DFT results

Within r2SCAN meta-GGA, Li₁₃Sn₅ (#164) (remark: metallic, and in good metals electrons carry most of the heat) is found to have a bulk over shear modulus of 1.18, a longitudinal sound speed of 4.33 km/s, a transverse sound speed of 2.73 km/s, a mean sound speed of 3.00 km/s, a Debye temperature of 341 K and a minimum lattice thermal conductivity of 0.79 W/(m K).
C₁₅H₉N (#43) was studied in r²SCAN+rVV10, where its bulk over shear modulus equals 2.28, its longitudinal sound speed equals 4.27 km/s, its transverse sound speed equals 2.25 km/s, its mean sound speed equals 2.51 km/s, its Debye temperature equals 347 K and its minimum lattice thermal conductivity equals 1.0 W/(m K).
ZnBr₂ (#142) was studied in r²SCAN+rVV10, where its bulk over shear modulus equals 1.61, its longitudinal sound speed equals 2.41 km/s, its transverse sound speed equals 1.40 km/s, its mean sound speed equals 1.56 km/s, its Debye temperature equals 152 K and its minimum lattice thermal conductivity equals 0.31 W/(m K).
PtInGe (#129) was studied in r2SCAN meta-GGA (remark: metallic, and in good metals electrons carry most of the heat), where its bulk over shear modulus equals 4.00, its longitudinal sound speed equals 3.81 km/s, its transverse sound speed equals 1.65 km/s, its mean sound speed equals 1.87 km/s, its Debye temperature equals 205 K and its minimum lattice thermal conductivity equals 0.54 W/(m K).
UCo (#199) was studied in r2SCAN meta-GGA, where its bulk over shear modulus equals 2.96, its longitudinal sound speed equals 4.36 km/s, its transverse sound speed equals 2.11 km/s, its mean sound speed equals 2.37 km/s, its Debye temperature equals 284 K and its minimum lattice thermal conductivity equals 0.77 W/(m K).
Within r²SCAN+rVV10, RbNaZn₂Sb₂ (#164) is found to have a bulk over shear modulus of 1.38, a longitudinal sound speed of 3.59 km/s, a transverse sound speed of 2.18 km/s, a mean sound speed of 2.41 km/s, a Debye temperature of 234 K and a minimum lattice thermal conductivity of 0.47 W/(m K).
Zr₂NbRu (#123) was studied in r2SCAN meta-GGA (remark: metallic, and in good metals electrons carry most of the heat), where its bulk over shear modulus equals 2.48, its longitudinal sound speed equals 5.26 km/s, its transverse sound speed equals 2.69 km/s, its mean sound speed equals 3.02 km/s, its Debye temperature equals 338 K and its minimum lattice thermal conductivity equals 0.84 W/(m K).
Zr₆CoAu₂ (#189) was studied in r2SCAN meta-GGA (remark: metallic, and in good metals electrons carry most of the heat), where its bulk over shear modulus equals 4.55, its longitudinal sound speed equals 4.17 km/s, its transverse sound speed equals 1.72 km/s, its mean sound speed equals 1.94 km/s, its Debye temperature equals 213 K and its minimum lattice thermal conductivity equals 0.57 W/(m K).